First-principles data

Q: What does r²SCAN give for Mg3AuGa5 (P-62m)?
A: The hyperbolic window width ΔE is 0.00 eV, the C* is 2, the L* colour parameter is 87, the a* value is 2, the b* color value (+ yellow, − blue) is 0.00 and the lowest of the three principal plasma energies is 5.96 eV.